First-principles data

Calculations on MgCl2(0001) on 6H SiC(0001)B with r2SCAN+rVV10 with HSE06 band edges yield a valence band lineup (film measured from the substrate) of -4.08 eV and a conduction band lineup (film measured from the substrate) of 0.00942 eV. With DFT-r2SCAN, we obtain for Na4AlSbO6 in C2 a density of states effective mass for electrons of 0.42 mₑ, a NC (300 K) of 6.8e+18 per cm³, an energy of the next conduction band above the lowest one of 3.78 eV, an effective mass (holes) of 11 mₑ, a valence band DOS mass of 20 mₑ and an effective valence band density of states (300 K) of 2.2e+21 per cm³. With r2SCAN+rVV10, we obtain for YC in I4/mmm (no spin) a mass density of 4.77 g cm⁻³, a cohesive energy per atom of 6.21 eV/atom and a DOS(EF) of 0.368 per eV per atom. Calculations on SnPd2LaSb in No. 129 with DFT-r2SCAN yield a Vzz at the Sb nucleus of -18.9 ×10²¹ V/m², an EFG asymmetry parameter η at the Sb site of 0.00, a Sb quadrupolar coupling magnitude of 248 MHz and a highest Sb NQR frequency of 74.3 MHz.